Calculated properties

Boltzmann equation in r2SCAN, with Al's mass set to 10.8 run on Cu2GaAlS4 [I-4], temperature: 300, mass of: Al, mass: 10.8 finished: share of κ_lat due to interband phonon tunnelling at room temperature (r2SCAN, Boltzmann equation, mass substitution on one element) = 2.00 %, 4-phonon to total scattering rate ratio τ_4ph⁻¹/τ_tot⁻¹ for heat-carrying modes with one element's mass rescaled (phonon BTE, r2SCAN, 300 K) = 12.0 %, phonon mean free path at 50% cumulative lattice thermal conductivity at room temperature (BTE, r2SCAN, one element's mass changed) = 247.1 nm, lattice thermal conductivity along the a axis at room temperature from the Boltzmann transport equation in r2SCAN with the atomic mass of one element changed = 7.37 W/m·K, b-axis lattice thermal conductivity at room temperature (BTE, r2SCAN) with the atomic mass of one element changed = 7.37 W/m·K, lattice thermal conductivity along the c axis at room temperature (BTE, r2SCAN, one element's mass modified) = 7.05 W/m·K
Boltzmann equation in r2SCAN, with O's mass set to 4 run on pyrochlore Sn2La2O7, temperature: 300, grain: 20, mass of: O, mass: 4.0 finished: share of κ_lat due to interband phonon tunnelling at room temperature (r2SCAN, Boltzmann equation, mass substitution on one element) = 4.00 %, 4-phonon to total scattering rate ratio τ_4ph⁻¹/τ_tot⁻¹ for heat-carrying modes with one element's mass rescaled (phonon BTE, r2SCAN, 300 K) = 6.0 %, phonon mean free path at 50% cumulative lattice thermal conductivity at room temperature (BTE, r2SCAN, one element's mass changed) = 110.1 nm, lattice thermal conductivity along the a axis at room temperature from the Boltzmann transport equation in r2SCAN with the atomic mass of one element changed = 12.03 W/m·K, b-axis lattice thermal conductivity at room temperature (BTE, r2SCAN) with the atomic mass of one element changed = 12.03 W/m·K, lattice thermal conductivity along the c axis at room temperature (BTE, r2SCAN, one element's mass modified) = 12.03 W/m·K
Boltzmann equation in r2SCAN, with Ge's mass set to 28.1 run on CaGeO3 [C2/c], temperature: 300, mass of: Ge, mass: 28.1 finished: share of κ_lat due to interband phonon tunnelling at room temperature (r2SCAN, Boltzmann equation, mass substitution on one element) = 10.70 %, 4-phonon to total scattering rate ratio τ_4ph⁻¹/τ_tot⁻¹ for heat-carrying modes with one element's mass rescaled (phonon BTE, r2SCAN, 300 K) = 9.0 %, phonon mean free path at 50% cumulative lattice thermal conductivity at room temperature (BTE, r2SCAN, one element's mass changed) = 16.1 nm, lattice thermal conductivity along the a axis at room temperature from the Boltzmann transport equation in r2SCAN with the atomic mass of one element changed = 4.79 W/m·K, b-axis lattice thermal conductivity at room temperature (BTE, r2SCAN) with the atomic mass of one element changed = 4.07 W/m·K, lattice thermal conductivity along the c axis at room temperature (BTE, r2SCAN, one element's mass modified) = 6.61 W/m·K
Boltzmann equation in r2SCAN+rVV10, with K's mass set to 132.9 run on cesium potassium tin phosphide Cs3K2SnP3 [P21/c], temperature: 300, mass of: K, mass: 132.9 finished: share of κ_lat due to interband phonon tunnelling at room temperature (r2SCAN, Boltzmann equation, mass substitution on one element) = 30.88 %, 4-phonon to total scattering rate ratio τ_4ph⁻¹/τ_tot⁻¹ for heat-carrying modes with one element's mass rescaled (phonon BTE, r2SCAN, 300 K) = 10.9 %, phonon mean free path at 50% cumulative lattice thermal conductivity at room temperature (BTE, r2SCAN, one element's mass changed) = 24.3 nm, lattice thermal conductivity along the a axis at room temperature from the Boltzmann transport equation in r2SCAN with the atomic mass of one element changed = 0.44 W/m·K, b-axis lattice thermal conductivity at room temperature (BTE, r2SCAN) with the atomic mass of one element changed = 0.41 W/m·K, lattice thermal conductivity along the c axis at room temperature (BTE, r2SCAN, one element's mass modified) = 0.43 W/m·K
Boltzmann equation in r2SCAN+rVV10, with Ca's mass set to 24.3 run on CaZnSn2As4 [I-4], temperature: 300, mass of: Ca, mass: 24.3 finished: share of κ_lat due to interband phonon tunnelling at room temperature (r2SCAN, Boltzmann equation, mass substitution on one element) = 7.84 %, 4-phonon to total scattering rate ratio τ_4ph⁻¹/τ_tot⁻¹ for heat-carrying modes with one element's mass rescaled (phonon BTE, r2SCAN, 300 K) = 13.5 %, phonon mean free path at 50% cumulative lattice thermal conductivity at room temperature (BTE, r2SCAN, one element's mass changed) = 8.7 nm, lattice thermal conductivity along the a axis at room temperature from the Boltzmann transport equation in r2SCAN with the atomic mass of one element changed = 1.70 W/m·K, b-axis lattice thermal conductivity at room temperature (BTE, r2SCAN) with the atomic mass of one element changed = 1.70 W/m·K, lattice thermal conductivity along the c axis at room temperature (BTE, r2SCAN, one element's mass modified) = 1.48 W/m·K
Boltzmann equation in r2SCAN, with Ra's mass set to 40.1 run on Ra4OF6 [P42/nmc], temperature: 300, mass of: Ra, mass: 40.1 finished: share of κ_lat due to interband phonon tunnelling at room temperature (r2SCAN, Boltzmann equation, mass substitution on one element) = 11.40 %, 4-phonon to total scattering rate ratio τ_4ph⁻¹/τ_tot⁻¹ for heat-carrying modes with one element's mass rescaled (phonon BTE, r2SCAN, 300 K) = 9.4 %, phonon mean free path at 50% cumulative lattice thermal conductivity at room temperature (BTE, r2SCAN, one element's mass changed) = 22.2 nm, lattice thermal conductivity along the a axis at room temperature from the Boltzmann transport equation in r2SCAN with the atomic mass of one element changed = 4.84 W/m·K, b-axis lattice thermal conductivity at room temperature (BTE, r2SCAN) with the atomic mass of one element changed = 4.84 W/m·K, lattice thermal conductivity along the c axis at room temperature (BTE, r2SCAN, one element's mass modified) = 4.26 W/m·K